Simulation summary

Compound  Symmetry  Functional  Mean electron effective mass [m_e]
PbCoF4  I41/a  r2SCAN+U  2.10